Simulation summary

Task: estimate the r²SCAN result for K$_2$PtO$_4$ (I4/mmm, #139).
Answer: magnetic moment 0.00 μB/formula unit

Q: What does rev-vdW-DF2 give for Ba3Pd2O4Br2 (I4/mmm)?
A: The magnetic moment is 0.00 μB per formula unit.

Q: What does r²SCAN give for Mg$_8$Ru (C2/m, #12) (remark: the magnetic order is undecided)?
A: The magnetic moment is 0.28 μB/formula unit.

Q: What does PBEsol give for GdGaO$_3$ (R$\bar{3}$c, #167) (remark: other calculations of this phase find no net moment)?
A: The net moment is 7.0 μB/formula unit.

Q: What does LDA give for NaMnSb (P4/nmm, #129) (remark: not the ground state)?
A: The magnetic moment is 3.56 μB/formula unit.

Task: estimate the r²SCAN result for Fe(SeO4)F (C2/c).
Answer: net magnetic moment 0.00 μB/formula unit

Q: What does r²SCAN+U give for chalcocyanite (CuSO$_4$)?
A: The net magnetic moment is 0.00 μB/formula unit.

Task: estimate the r²SCAN result for ScHf$_4$Fe$_5$ (P4/mmm, #123).
Answer: total magnetic moment 0.00 μB per formula unit

Q: What does r²SCAN+rVV10 give for YTeF (P$\bar{6}$m2, #187)?
A: The net magnetic moment is 0.00 μB per formula unit.

Q: What does vdW-DF2 give for IrNiCu (P3m1, #156) (remark: another spin order may be lower)?
A: The total magnetic moment is 0.76 μB/formula unit.

Q: What does PBE give for NbBe$_2$ (Fd$\bar{3}$m, #227)?
A: The net magnetic moment is 0.00 μB per formula unit.

Task: estimate the PBEsol result for NbCrN2 (P3m1) (remark: another spin order may be lower).
Answer: net magnetic moment 1.28 μB/formula unit

Q: What does PBEsol give for Ba$_2$Pd (Pnma, #62)?
A: The total spin moment is 0.00 μB/formula unit.

Q: What does HSE06 give for VAg$_2$ (Cmcm, #63) (remark: not the ground state; doubtful: the cell isn't fully relaxed)?
A: The magnetic moment is 3.00 μB per formula unit.

Task: estimate the r²SCAN result for NdCuSb$_2$ (P4/nmm, #129) (remark: 4f moments left out).
Answer: magnetic moment 0.00 μB/formula unit

Q: What does r²SCAN+U give for MnScTiO$_5$ (Cc, #9)?
A: The magnetic moment is 0.00 μB per formula unit.